First-principles data

When La3Pd in Pnma, orthorhombic is calculated with r2SCAN, the DOS at EF is 0.95 per eV per atom.
We ran r2SCAN on Ge2WO5 in P21/c and found that its volume per atom is 12.0 Å³/atom.
When CaAgRhH6 in F-43m, cubic (-0.75% uniaxial strain parallel to [001]) is calculated with PBEsol, the calculated Eg is 2.00 eV.
When ZnGaHfN3 in Cc, monoclinic (partner: Ag(001)) is calculated with r²SCAN+rVV10, the interfacial adhesion work W_adh with Ag(001) at the r²SCAN+rVV10 level is 1.59 J m-2, the wetting ratio with the silver (001) surface calculated using r2SCAN with the rVV10 van der Waals correction is 0.62 and the r2SCAN+rVV10 interfacial energy with Ag(001) is 1.58 J m-2.
When substitutional Sb on the Ge site (Sb_Ge) in Ag2GeTeS2 in Imm2, orthorhombic is calculated with r²SCAN+rVV10 with HSE06 band edges, the trap level Et − Ev (+/0) is 0.56 eV, the trap depth Ec − Et (+/0) is 0.43 eV, the trap level Et − Ev (0/−) is 0.83 eV and the trap depth Ec − Et (0/−) is 0.16 eV.
We ran r2SCAN on Hf2RhAl3 in P63/mmc, hexagonal and found that its magnetization is 0.17 T and its DOS spin polarization at EF is 4 %.
When substitutional Ba on the Ra site (Ba_Ra) in Ra2YOsO6 in Fm-3m, cubic (substitution level 1/8) is calculated with HISS (remark: not the ground state), the calculated maximum gap around the Fermi energy is 2.736 eV, the calculated gap between the highest occupied and lowest unoccupied levels is 2.736 eV, the total magnetic moment per cell is 12 Bohr magnetons and the largest atomic spin magnetic moment is 1.751 Bohr magnetons.
When Ta4Nb2V in Cmmm is calculated with PET-OMAD-S (machine-learned potential), the polycrystalline shear wave velocity is 1.910 km/s and the Debye characteristic temperature from elastic data is 248.4 K.
We ran r2SCAN on Hf on In's site next to interstitial O in bixbyite In2O3 in Ia-3 and found that its trap level Et − Ev (2+/+) is -0.32 eV and its trap level Et − Ev (+/−) is 1.25 eV.
When Li6Sn2O7 in P-1, triclinic is calculated with r2SCAN, the NN Li–O separation is 1.92 Å and the NN Sn–O separation is 2.00 Å.
We ran r2SCAN on BaPd2GaSn in P4/nmm, tetragonal and found that its L* (CIELAB colour) is 83, its a* coordinate in CIELAB color space is -3, its CIELAB b* is 17 and its chroma C* is 17.
We ran r²SCAN+rVV10 on RuGa2(111) with a NiAs(10-10) overlayer (remark: this method failed a lab check: work of separation) and found that its work of separation (WoS) is 2.23 J m-2.
We ran r2SCAN on Co2Si3 in P-4c2, tetragonal and found that its volume per atom is 11.9 Å³/atom.
When Nb4B2SnTe in P-6m2, hexagonal (+1.2% uniaxial strain parallel to [11-20]) is calculated with MACE-MPA-0 (machine-learned potential), the lowest ω_opt(Γ) (< 0 if imaginary) is 75.36 cm^-1.
We ran HSE06+SOC on electron carriers in Bi2Se3 in P21/m, monoclinic and found that its Seebeck coefficient S at T = 300 K and doping concentration 1e+18 cm⁻³ is -300 μV/K, its Seebeck coefficient S at T = 300 K and doping concentration 1e+19 cm⁻³ is -152 μV/K and its Seebeck coefficient S at T = 300 K and doping concentration 1e+20 cm⁻³ is -94 μV/K.
When an interstitial H atom (H_i) in beta-BaZrF6 (in the growth regime where the defect forms most readily) is calculated with r²SCAN with HSE06 band edges, the formation energy in the +1 charge state with the Fermi level at the valence band maximum is -3.66 eV, the formation energy in the 0 charge state with the Fermi level at the valence band maximum is 3.18 eV and the formation energy in the -1 charge state with the Fermi level at the valence band maximum is 8.66 eV.